First-principles data

GdNiO3 (space group R-3c) | r2SCAN+U | colour CIELAB (L*) 51 | colour CIELAB (a*) 6 | colour CIELAB (b*) 17 | colour CIELAB (C*) 18
tetragonal double perovskite strontium iron niobate | r2SCAN+U | volume 12.5 Å³ per atom
ordered Sr0.5Ca0.5TiO3 (space group P4/mmm), superlattice, 1/1 stacking | DD-r2SCANH | onset of strong absorption (10 per μm) 4.379 eV | reflectance at 589 nm 14.81 % | refractive index at 589 nm 2.251 | extinction coefficient at 589 nm 0.000 | refractive index at 193 nm 2.108 | extinction coefficient at 193 nm 1.673
Ge4O7S (space group R3) | r²SCAN | density 6.013 g/cm³ | mean distance to the nearest neighbour 1.916 Å | lattice constant a 7.324 Å | lattice constant c 7.750 Å | mean distance from the Ge site to its 6 nearest neighbours 2.029 Å
NiO4VZn (space group Imma) | r2SCAN+U | electrons per atom (filled shells, O 2p) 5.1 | band centre from the valence band top (filled shells, O 2p) -3.87 eV
Ti2TeSe6 (space group C2/m) | r2SCAN+rVV10 | elastic constant (C11) 44.9 GPa | elastic constant (C12) 17.6 GPa | elastic constant (C13) 36.2 GPa | elastic constant (C22) 104 GPa | elastic constant (C23) 17.9 GPa | elastic constant (C33) 58.8 GPa
Mg16SnZn12 (space group Cm) | r²SCAN | states at Fermi level with spin-orbit coupling 0.32 per eV per atom
CaMnN3Ti (space group Pmmn) | r²SCAN | magnetic moment 0.00 μB per atom
MoRuTiV (space group F-43m) | HSE (remark: doubtful: it includes the strain energy of another functional's geometry) | formation energy -0.42 eV per atom
Mo2SiSe2S4 (space group P21/m) | r2SCAN+rVV10 | bulk modulus 50 GPa
AsCaFZn (space group P4/nmm) | r²SCAN | rms displacement along one axis at 298 K (Ca) 0.101 Å | rms displacement along one axis at 298 K (Zn) 0.106 Å | rms displacement along one axis at 298 K (As) 0.093 Å | rms displacement along one axis at 298 K (F) 0.101 Å
(101) AlFO4Sr3 surface (space group I4/mcm) | r²SCAN | surface energy 0.90 J/m²
ErPdSb (space group F-43m), at 600 K | r²SCAN | lattice thermal conductivity 3.5 W/(m K) | isotopically pure lattice thermal conductivity 3.6 W/(m K) | lattice thermal conductivity in 100 nm grains 2.5 W/(m K) | lattice thermal diffusivity 2.0 mm²/s | isochoric heat capacity 1.78 MJ/(m³ K) | heat capacity weighted anharmonic linewidth percent of frequency 1.8
LaBiCu2O2S2 (space group P4mm), Sn on Bi's site | HSE | transition level above valence band (0/-1) 0.02 eV | transition level below conduction band (0/-1) 1.40 eV
V2Ru3Si (space group Cmmm) | r²SCAN (remark: metallic, and in good metals electrons carry most of the heat) | bulk over shear modulus 2.08 | longitudinal sound speed 6.84 km/s | transverse sound speed 3.71 km/s | mean sound speed 4.13 km/s | Debye temperature 523 K | minimum lattice thermal conductivity 1.4 W/(m K)
O1-nickel(IV) oxide, oxygen vacancy (V_O) | r2SCAN+rVV10 with HSE06 band edges | unpaired electrons (charge +1) 1 | unpaired electrons (charge 0) 0.00 | unpaired electrons (charge -1) 1
2H-AgNiO2 (space group P63/mmc) | r2SCAN+U | resistivity times mean free path along worst axis 29.8 ×10⁻¹⁶ Ω m² | spin polarisation of current 100 %
Ba4NiRe2O12 (space group R-3m) | HSE | sizes of the largest moments within atomic spheres (Ni) 1.75 μB
S3SrY2 (space group Immm) | r²SCAN | plasma frequency 4.97 eV | rms Fermi velocity 7.90 ×10⁵ m/s | resistivity times mean free path 16.0 ×10⁻¹⁶ Ω m² | lowest plasma frequency 4.37 eV | highest plasma frequency 5.32 eV | resistivity times mean free path along best axis 13.7 ×10⁻¹⁶ Ω m²
Sc3RhZn (space group Cmcm) | r²SCAN | volume 19.0 Å³ per atom
K2Zn3O4 (space group C2/c), N substituting for O (site 1 of 2), 1 in 16 | r²SCAN | substitution energy 4.59 eV
Cu2ZnSnS4 (space group I-42m), (110) surface, ending in ZnSnS2 over Cu2S2, from the bulk band edges | r²SCAN | surface electron affinity 5.02 eV
magnesium wolframate (space group I41/amd) | r²SCAN | distance to the next valence band 0.01 eV
AlAuTe2 (space group I-42d) | DFT-LDA | elastic constant C13 54.57 GPa | elastic constant C33 75.17 GPa | elastic constant C44 24.96 GPa | Poisson's ratio (Hill average) 0.366 | longitudinal speed of sound in a polycrystal 3.564 km/s | transverse speed of sound in a polycrystal 1.639 km/s
In4Mg (space group P4/mmm) | r²SCAN | formation energy -0.05 eV per atom
(101) Hf5RhSb2 surface (space group I4/mcm), 12.2 Å thin film | r2SCAN+D3(BJ) | work function 3.76 eV
ZnBeSe2 (space group I-42d) | r²SCAN | formation energy -0.88 eV per atom
Co24Ni5 (space group I-43m) | r²SCAN | shear modulus 60.7 GPa | Young's modulus 166 GPa | Poisson ratio 0.37 | density 9.00 g/cm³ | hydrostatic bulk modulus 211 GPa | universal anisotropy index 0.85
α-CsHF2 (space group I4/mcm) | r²SCAN | electron Frohlich coupling 4.92 | electron polaron binding 237 meV | electron polaron mass 2.0 m_e | hole Frohlich coupling 12.7 | mean longitudinal polar phonon 45 meV
Ca3Se2Te (space group P-3m1), electrons | r2SCAN + SOC | highest power factor over relaxation time (300 K) 11 ×10¹⁰ W/(m K² s) | highest power factor over relaxation time (600 K) 29 ×10¹⁰ W/(m K² s) | highest power factor over relaxation time (900 K) 52 ×10¹⁰ W/(m K² s)
Mg3Nb2O8 (space group C2/m), ε_[001] = -4.5%, uniaxial | GGA-PBEsol | lowest optical phonon at the zone centre (negative if imaginary) 118.8 cm⁻¹
Bi2S3Sb2 (space group R-3m) | vdW-DF3-opt2 | calculated band gap 0.00 eV